Calculated properties

We ran r2SCAN meta-GGA on BaGa2O4 (P6322) and found that its electrons per atom (filled shells, Ba 5p) is 5.9, its band centre from the valence band top (filled shells, Ba 5p) is -10.38 eV, its electrons per atom (filled shells, Ga 4s) is 0.5, its band centre from the valence band top (filled shells, Ga 4s) is -5.02 eV, its electrons per atom (filled shells, Ga 4p) is 0.9 and its band centre from the valence band top (filled shells, Ga 4p) is -2.85 eV.

When orthorhombic IrPtW$_2$ (Pmm2, #25) is calculated with r2SCAN meta-GGA, the formation energy is -0.28 eV/atom.

When a missing germanium atom (V$_{Ge}$) in triclinic Ge$_4$SSe$_3$ (P$\bar{1}$, #2) (Wyckoff position 2i (0.24, 0.87, 0.38), at the chemical potential limit that most favours the defect) is calculated with r2SCAN+rVV10 with HSE06 band edges, the formation energy with Fermi level at valence band top (charge +2) is 1.67 eV, the formation energy with Fermi level at valence band top (charge +1) is 2.26 eV, the formation energy with Fermi level at valence band top (charge 0) is 1.50 eV and the formation energy with Fermi level at valence band top (charge -2) is 1.82 eV.

We ran r2SCAN+rVV10 on monoclinic AuBiGe (C2, #5) and found that its unscreened plasma energy of free electrons is 2.36 eV, its least unscreened plasma energy over polarisations is 0.97 eV, its lowest plasmon is 13.10 eV, its plasmonic quality −ε1/ε2 at 633 nm is 0.06, its sunlight absorbed by an opaque piece is 39 % and its daylight through a 10 nm film is 13 %.

When tetragonal Co$_3$Ni$_2$Pt (P4/mmm, #123) is calculated with vdW-DF-cx, the density of states within about 0.2 eV of the Fermi level is 1.271 states/eV per atom, the spin polarisation near the Fermi level is -74.15 % and the largest spin moment on one atom is 1.693 μB.

We ran HSE06 hybrid DFT on triclinic K$_2$Se$_3$Sn (P$\bar{1}$, #2) and found that its calculated band gap is 2.61 eV.

When monoclinic SnTe$_2$Y$_3$ (C2/c, #15) is calculated with r2SCAN meta-GGA, the bulk modulus is 61 GPa.

When n-type carriers in tetragonal AgTe$_2$Tm (P$\bar{4}$2$_1$m, #113) is calculated with r2SCAN with spin–orbit coupling (remark: The undoped crystal's own electrons and holes change the coefficient by 10 μV/K or more up to 10¹⁸ per cm³ at 900 K, and the second set's often at heavier doping and lower temperature too. Those values hang on the gap, and on giving electrons and holes the same relaxation time. r2SCAN usually makes a gap too narrow. In the DFT code and without spin-orbit coupling, HSE06 gives these bands a gap of 1.40 eV), the highest power factor over relaxation time (with a coefficient of at least 100 microvolt per K, 300 K) is 8.4 ×10¹⁰ W/(m K² s) and the highest power factor over relaxation time (with a coefficient of at least 100 microvolt per K, 600 K) is 31 ×10¹⁰ W/(m K² s).